| formula | symmetry | functional | result |
|---|---|---|---|
| monoclinic mercury platinum iodide (HgPt<sub>2</sub>I<sub>6</sub>) | Pc | r2SCAN+rVV10 | cell volume V (18 atoms) 652.0 Å³; volume per atom 36.22 Å³ |
| PdAu | R-3m | SevenNet-l3i5 (machine-learned potential) | cell volume V (hexagonal axes) 100.6 Å³; number of formula units Z 3 |
| tetragonal cesium potassium vanadium sulfide (CsKV<sub>2</sub>S<sub>4</sub>) | I-4 | DFT-PBE | volume of the unit cell 459.7 Å³; number of formula units Z 2 |
| hexagonal vanadium gold aluminum germanide (V<sub>4</sub>AuAlGe<sub>2</sub>) | P-6m2 | DFT (LDA) | unit cell volume 111.5 Å³; number of atoms in the cell 8 |
| Au4PdSn3 | Pmm2 | r2SCAN+SOC | unit cell volume (Z = 1) 172.0 Å³ |
| MgZrN2 | R-3m | WC | volume of the conventional unit cell (hexagonal axes) 136.6 Å³; number of formula units Z 3; volume per atom 11.38 Å³ |
| trigonal mercury magnesium hafnium selenide (Hg<sub>2</sub>MgHfSe<sub>4</sub>) | P-3m1 | PET-OMat-S (machine-learned potential) | volume of the unit cell (Z = 1) 222.0 Å³ |
| rhombohedral bismuth zirconium oxide (Bi<sub>6</sub>ZrO<sub>12</sub>) | R-3 | DFT-r2SCAN | conventional cell volume (hexagonal axes) 872.1 Å³; number of formula units Z 3 |
| NaGaIn2Cl6 | R-3 | DFT-HSE06 | conventional cell volume (hexagonal axes) 804.1 Å³; number of atoms in the cell 30; volume per atom 26.80 Å³ |
| hexagonal thorium protactinium platinum phosphide (ThPaPt<sub>2</sub>P<sub>2</sub>) | P-6m2 | DFT-r2SCAN | unit cell volume 118.0 Å³; number of formula units Z 1 |
| monoclinic sodium nickel fluoride (NaNiF<sub>4</sub>) | C2 | r2SCAN+U | conventional cell volume 446.0 Å³; number of formula units Z 6 |
| rhombohedral Sr<sub>3</sub>LaAl<sub>8</sub>Th<sub>4</sub>O<sub>24</sub> | R32 | r2SCAN+U | volume of the conventional unit cell (hexagonal axes) 1295 Å³; number of formula units Z 3 |
| Rb2CaZn2Se4 | C2/m | r2SCAN+rVV10 | unit cell volume 494.4 Å³; number of atoms in the cell 18; volume per atom 27.47 Å³ |
| tetragonal LaPt<sub>2</sub>Zn<sub>2</sub> intermetallic | I4/mmm | DFT-HSE06 | cell volume V (10 atoms) 196.1 Å³; volume per atom 19.61 Å³ |
| cubic ordered In<sub>0.25</sub>Al<sub>0.75</sub>P | P-43m | DFT-r2SCAN | unit cell volume (8 atoms) 173.8 Å³; volume per atom 21.72 Å³ |
| CdGeI | P-3m1 | r2SCAN+D4 | unit-cell volume 190.0 Å³; number of atoms in the cell 6; volume per atom 31.67 Å³ |
| Zn3Ga2Al | P63/mmc | DFT-r2SCAN | volume of the unit cell (Z = 2) 189.0 Å³; volume per atom 15.75 Å³ |
| Cs2SBr3I3 | R3m | DFT-PBEsol | conventional cell volume (hexagonal axes) 982.8 Å³; number of formula units Z 3; volume per atom 36.40 Å³ |
| rhombohedral lanthanum silver telluride (LaAg<sub>8</sub>Te<sub>6</sub>) | R-3 | DFT-r2SCAN | conventional cell volume (hexagonal axes, 45 atoms) 1231 Å³ |
| orthorhombic magnesium iridium oxide (Mg<sub>3</sub>IrO<sub>5</sub>) | Pmn2<sub>1</sub> | DFT-r2SCAN | volume of the unit cell (Z = 4) 354.6 Å³ |
| cubic TiCo<sub>5</sub> intermetallic | F-43m | DFT-PBEsol | volume of the unit cell 272.0 Å³; number of atoms in the cell 24; volume per atom 11.34 Å³ |
| rhombohedral copper molybdenum bromide (Cu<sub>2</sub>MoBr<sub>6</sub>) | R-3 | r2SCAN+D3(BJ) | cell volume (hexagonal axes, Z = 3) 691.5 Å³; volume per atom 25.61 Å³ |
| tetragonal Hf<sub>5</sub>Co intermetallic | P4/mmm | PET-OMat-S (machine-learned potential) | volume of the unit cell 120.3 Å³; number of formula units Z 1 |
| Tm2Pd3PtSn2 | R3m | DFT-PBE | conventional cell volume (hexagonal axes) 461.3 Å³; number of atoms in the cell 24; volume per atom 19.22 Å³ |